Simulation summary

CaPdAlSi2 (#119)
functional: r²SCAN
ΔHf: -0.66 eV/atom

GdCuSi (#194)
functional: GGA-PBEsol
calculated Eg: 0.00 eV